triclinic NdPSe4 (P-1) was studied in r2SCAN+rVV10 (remark: 4f levels left out), where its computed energy gap equals 1.49 eV. Within HSE06, Ba3YSn2O9 (P-3m1) is found to have a computed energy gap of 0.00 eV. Within HSE06, rhombohedral Cs2Cu3HfF12 (R-3m) is found to have a computed energy gap of 4.72 eV. monoclinic Sc2Hf4Ga3N3 (C2/c) was studied in HSE06, where its computed energy gap equals 0.00 eV. Within HSE06, rhombohedral Sr2YAsO6 (R-3) is found to have a computed energy gap of 5.75 eV. Measurements on ZrS2 (P-3m1) find a band gap of 1.82 eV. 1T-ZrS2 (P-3m1) was studied in HSE06, where its computed energy gap equals 1.67 eV. Within r2SCAN+rVV10, triclinic C19H14Cl2N2O (P-1) is found to have a computed energy gap of 1.89 eV. orthorhombic GaAlCl4 (gallium(I) tetrachloroaluminate) (Pnna) was studied in r2SCAN, where its computed energy gap equals 4.79 eV. Within HISS+SOC, trigonal BaZrSb2O8 (P-3m1) is found to have a computed energy gap of 5.38 eV. C12H12CoN4O4 (C2/c) was studied in r2SCAN+rVV10, where its computed energy gap equals 1.69 eV. Within HISS, C5H5BrClN (Pca21) is found to have a computed energy gap of 4.64 eV. Within r2SCAN, orthorhombic Li2InBS4 (Ama2) is found to have a computed energy gap of 1.80 eV. C28H20N6 (P-1) was studied in r2SCAN+rVV10, where its computed energy gap equals 1.82 eV. cubic Bi3In5Se12 (Ia-3d) was studied in HSE06+D3, where its computed energy gap equals 2.02 eV. Within HSE06, cubic Ra2NpPuO6 (Fm-3m) is found to have a computed energy gap of 2.75 eV. Within r2SCAN, orthorhombic Ca8Si11 (Imm2) is found to have a computed energy gap of 0.00 eV.